First-principles data

r2SCAN meta-GGA predicts that double perovskite Bi<sub>2</sub>NiMnO<sub>6</sub> (No. 14) has a calculated least direct gap of 1.24 eV. HSE06 + SOC predicts that electrons in LiMgAsO4 (Pnma) has a Seebeck coefficient at 300 K (doping 1e+18 per cm³) of -402 μV/K, a Seebeck coefficient at 300 K (doping 1e+19 per cm³) of -212 μV/K and a Seebeck coefficient at 300 K (doping 1e+20 per cm³) of -68 μV/K. MACE-MPA-0 (machine-learned potential) predicts that Co<sub>7</sub>Ag (No. 187) has a volume of 12 Å³/atom. r2SCAN meta-GGA gives TiTaRh (No. 63) an elastic constant (C44) of 101 GPa, an elastic constant (C55) of 70.8 GPa and an elastic constant (C66) of 77.2 GPa. r2SCAN+rVV10 gives amorphous HfTiLaO<sub>x</sub> (Hf:Ti:La = 76:13:11) (remark: a learned potential made the glass; this method failed its lab check; its conductivities tend to be low) a Allen-Feldman thermal conductivity at 300 K of 0.837 W/(m K) and a thermal diffusivity at 300 K of 0.332 mm²/s. HSE06 hybrid DFT predicts that BaSeI (No. 71) (on the lattice of BaTeI) has a calculated smallest direct gap of 3.134 eV. r2SCAN+rVV10 predicts that C<sub>14</sub>H<sub>14</sub>ClNO<sub>5</sub> (No. 4) has an electrons per atom (filled shells, N 2p) of 1.9, a band centre from the valence band top (filled shells, N 2p) of -8.50 eV, an electrons per atom (filled shells, Cl 3p) of 5.1 and a band centre from the valence band top (filled shells, Cl 3p) of -3.18 eV. r2SCAN + SOC predicts that p-type carriers in BaAlF<sub>5</sub> (No. 19) (remark: The holes are so heavy that they may hop rather than move in bands, which the calculation assumes) has a Seebeck coefficient at 300 K (doping 1e+18 per cm³) of 777 μV/K, a Seebeck coefficient at 300 K (doping 1e+19 per cm³) of 578 μV/K, a Seebeck coefficient at 300 K (doping 1e+20 per cm³) of 381 μV/K and a Seebeck coefficient at 300 K (doping 1e+21 per cm³) of 192 μV/K. r2SCAN+rVV10 gives amorphous barium-titanium-oxygen (20 at.% Ba, 20 at.% Ti and 60 at.% O) (remark: a learned potential made the glass; this method failed its lab check; its conductivities tend to be low) a Allen-Feldman thermal conductivity at 300 K of 0.517 W/(m K) and a thermal diffusivity at 300 K of 0.264 mm²/s. r2SCAN+rVV10 predicts that CaGa<sub>2</sub>Te<sub>4</sub> (No. 82) has a mean Bader charge (Ca) of 1.52 e, a mean Bader charge (Ga) of 0.70 e and a mean Bader charge (Te) of -0.73 e. r2SCAN meta-GGA gives Ac<sub>2</sub>SF<sub>4</sub> (No. 166) an electron density of states mass of 0.70 m_e, an effective density of conduction states at 300 K of 1.5e+19 per cm³, a distance to the next conduction band of 0.95 eV, a hole mass of 2.3 m_e, a hole density of states mass of 5.4 m_e and an effective density of valence states at 300 K of 3.2e+20 per cm³. r2SCAN meta-GGA predicts that VMnCo<sub>4</sub>Si<sub>2</sub> (No. 166) has a net moment of 1.0 μB/atom. r2SCAN+rVV10 gives P42/mnm Ti2N(210) on Pnma Ir3Si4(100) a work of separation of 4.03 J/m², a shortest distance across of 2.41 Å and a contact potential of -0.50 eV. r2SCAN meta-GGA predicts that triclinic RuP<sub>4</sub> (at 600 K) has a cubic forces at classical thermal displacements percent of harmonic of 16, a four phonon percent of heat carrying phonons scattering of 4 and a tunnelling percent of conductivity of 2. r2SCAN+rVV10 predicts that C<sub>26</sub>H<sub>26</sub>Br<sub>2</sub>N<sub>4</sub>O<sub>2</sub> (No. 2) has an energy above hull of 237 meV/atom, a cohesive energy of 4.90 eV/atom and a density of 1.68 g/cm³. r2SCAN meta-GGA gives VPd6Au2 (P-62m) an energy of formation of -0.2 eV/atom. HSE06 + SOC gives InO (I4/mmm) a undoped Seebeck coefficient (900 K) of -346 μV/K. r2SCAN+rVV10 and r2SCAN gives Mg<sub>2</sub>TeSe (No. 122) an electron Frohlich coupling of 0.602, an electron polaron binding of 24 meV, an electron polaron mass of 0.22 m_e, a hole Frohlich coupling of 1.47, a hole polaron binding of 59 meV and a mean longitudinal polar phonon of 39 meV. r2SCAN+U shifted to the HSE06 gap predicts that FrMo(SO<sub>4</sub>)<sub>2</sub> (No. 147) has a refractive index at long wavelengths of 1.68, an electronic permittivity of 2.83, a refractive index at 589 nm of 1.70, a birefringence at long wavelengths of 0.005, a birefringence at 589 nm of 0.005 and a Abbe number of 48. r2SCAN+rVV10 predicts that Be<sub>4</sub>P<sub>2</sub>S (No. 119) has a volume of 13 Å³/atom. r2SCAN meta-GGA gives Ag<sub>2</sub>VO<sub>2</sub>(AsO<sub>4</sub>) (No. 2) an elastic constant (C45) of -6.7 GPa, an elastic constant (C46) of 5.0 GPa and an elastic constant (C56) of -5.9 GPa. r2SCAN+rVV10 gives I41/a NbO2(100) on Pnma SrZnO2(001) a work of separation of 2.36 J/m², a shortest distance across of 1.88 Å and an interface dipole of 0.98 eV. r2SCAN+rVV10 predicts that AgTaCl6 (R-3) has an energy above hull of 0.0 meV/atom, a cohesive energy of 3.83 eV/atom, a density of 4.33 g/cm³ and a formation energy with spin-orbit coupling of -1.408 eV/atom. r2SCAN meta-GGA gives Bi<sub>2</sub>In<sub>4</sub>S<sub>9</sub> (No. 165) a hole Frohlich coupling of 1.65, a hole polaron binding of 57 meV, a hole polaron mass of 1.8 m_e and a mean longitudinal polar phonon of 34 meV. r2SCAN meta-GGA gives delta-Y<sub>2</sub>Si<sub>2</sub>O<sub>7</sub> (No. 62) a hole mass (along b) of 2.6 m_e and a hole mass (along c) of 4.4 m_e. r2SCAN with HSE06 band edges predicts that Sn vacancy in SnGe3O8 (Immm) has a unpaired electrons (charge +3) of 1, a unpaired electrons (charge +1) of 1, a unpaired electrons (charge 0) of 0.00, a unpaired electrons (charge -2) of 2 and a unpaired electrons (charge -3) of 1. HSE06 hybrid DFT gives K<sub>5</sub>(PO<sub>4</sub>)F<sub>2</sub> (No. 38) a calculated band gap of 5.4 eV. HSE06 hybrid DFT gives Ti<sub>2</sub>Rh<sub>4</sub>SiGe (No. 65) (-0.75% biaxial strain in the (001) plane) a lowest optical phonon at the zone centre (negative if imaginary) of 27.05 cm⁻¹. r2SCAN meta-GGA predicts that MnPd<sub>2</sub>Au (No. 123) has an absorption of a small sphere in water (400 to 700 nm) of 13 μm²/μm³ and an absorption of a small sphere in water (700 to 1350 nm) of 6.3 μm²/μm³. HSE06 hybrid DFT gives Rb<sub>2</sub>Pt(CN)<sub>4</sub> (No. 74) a calculated least direct gap of 3.19 eV. r2SCAN+U+rVV10 gives VF<sub>4</sub> (No. 14) (at 300 K) a lattice thermal conductivity (a) of 1.6 W/(m K), a lattice thermal conductivity (b) of 2.7 W/(m K) and a lattice thermal conductivity (c) of 4.0 W/(m K). HSE06 hybrid DFT predicts that C<sub>6</sub>H<sub>8</sub>Li<sub>2</sub>O<sub>4</sub> (No. 2) has a calculated least direct gap of 6.70 eV and a calculated band gap with spin-orbit coupling of 6.70 eV.